Task: estimate the r2SCAN meta-GGA result for CaCu5-type NdIr5 (remark: metallic, and in good metals electrons carry most of the heat).
Answer: bulk/shear modulus ratio 2.52, speed of sound (longitudinal) 4.66 km s⁻¹, vt 2.37 km s⁻¹, mean acoustic wave velocity 2.66 km s⁻¹, Debye temperature 305 K and lower limit of lattice thermal conductivity 0.78 W/mK

Task: estimate the r2SCAN+rVV10 result for C10H12N6O2 (space group P21/c, monoclinic).
Answer: bulk/shear modulus ratio 2.93, speed of sound (longitudinal) 3.95 km s⁻¹, vt 1.91 km s⁻¹, mean acoustic wave velocity 2.15 km s⁻¹, Debye temperature 309 K and lower limit of lattice thermal conductivity 1.0 W/mK

Task: estimate the r2SCAN meta-GGA result for β-OsP4.
Answer: bulk/shear modulus ratio 1.38, speed of sound (longitudinal) 7.16 km s⁻¹, vt 4.35 km s⁻¹, mean acoustic wave velocity 4.81 km s⁻¹, Debye temperature 572 K and lower limit of lattice thermal conductivity 1.4 W/mK

Q: What does r2SCAN meta-GGA give for Nb4C2SbAs (space group P-6m2) (remark: metallic, and in good metals electrons carry most of the heat)?
A: The bulk/shear modulus ratio is 1.88, the speed of sound (longitudinal) is 6.42 km s⁻¹, the vt is 3.58 km s⁻¹, the mean acoustic wave velocity is 3.99 km s⁻¹, the Debye temperature is 480 K and the lower limit of lattice thermal conductivity is 1.2 W/mK.

Task: estimate the r2SCAN meta-GGA result for Ba5Ti2N6 (space group P-1).
Answer: bulk/shear modulus ratio 2.03, speed of sound (longitudinal) 4.39 km s⁻¹, vt 2.39 km s⁻¹, mean acoustic wave velocity 2.67 km s⁻¹, Debye temperature 292 K and lower limit of lattice thermal conductivity 0.69 W/mK

Q: What does r2SCAN meta-GGA give for DyBi2O4Cl (space group P4/mmm)?
A: The bulk/shear modulus ratio is 1.89, the speed of sound (longitudinal) is 3.97 km s⁻¹, the vt is 2.21 km s⁻¹, the mean acoustic wave velocity is 2.46 km s⁻¹, the Debye temperature is 287 K and the lower limit of lattice thermal conductivity is 0.71 W/mK.

Q: What does r2SCAN meta-GGA give for SrCrNiAs2 (space group I-4m2, tetragonal) (remark: metallic, and in good metals electrons carry most of the heat)?
A: The bulk/shear modulus ratio is 1.89, the speed of sound (longitudinal) is 4.43 km s⁻¹, the vt is 2.47 km s⁻¹, the mean acoustic wave velocity is 2.75 km s⁻¹, the Debye temperature is 304 K and the lower limit of lattice thermal conductivity is 0.72 W/mK.

Task: estimate the r2SCAN meta-GGA result for Ti2CrCo (space group P4/mmm) (remark: metallic, and in good metals electrons carry most of the heat).
Answer: bulk/shear modulus ratio 1.58, speed of sound (longitudinal) 6.52 km s⁻¹, vt 3.81 km s⁻¹, mean acoustic wave velocity 4.23 km s⁻¹, Debye temperature 525 K and lower limit of lattice thermal conductivity 1.4 W/mK

Q: What does r2SCAN meta-GGA give for YbRhIn5 (space group P4/mmm, tetragonal) (remark: metallic, and in good metals electrons carry most of the heat)?
A: The bulk/shear modulus ratio is 1.86, the speed of sound (longitudinal) is 3.72 km s⁻¹, the vt is 2.09 km s⁻¹, the mean acoustic wave velocity is 2.32 km s⁻¹, the Debye temperature is 244 K and the lower limit of lattice thermal conductivity is 0.55 W/mK.

Q: What does r2SCAN meta-GGA give for Y3Pt2Ge4 (space group C2/m, monoclinic) (remark: metallic, and in good metals electrons carry most of the heat)?
A: The bulk/shear modulus ratio is 2.02, the speed of sound (longitudinal) is 4.53 km s⁻¹, the vt is 2.47 km s⁻¹, the mean acoustic wave velocity is 2.76 km s⁻¹, the Debye temperature is 299 K and the lower limit of lattice thermal conductivity is 0.70 W/mK.

Q: What does r2SCAN meta-GGA give for La3Ni2Au2 (space group C2/m, monoclinic) (remark: metallic, and in good metals electrons carry most of the heat)?
A: The bulk/shear modulus ratio is 3.93, the speed of sound (longitudinal) is 3.26 km s⁻¹, the vt is 1.42 km s⁻¹, the mean acoustic wave velocity is 1.60 km s⁻¹, the Debye temperature is 166 K and the lower limit of lattice thermal conductivity is 0.41 W/mK.

Task: estimate the r2SCAN meta-GGA result for V5Mn4Ga (space group P4/mmm, tetragonal) (remark: metallic, and in good metals electrons carry most of the heat).
Answer: bulk/shear modulus ratio 1.36, speed of sound (longitudinal) 5.35 km s⁻¹, vt 3.26 km s⁻¹, mean acoustic wave velocity 3.60 km s⁻¹, Debye temperature 449 K and lower limit of lattice thermal conductivity 1.2 W/mK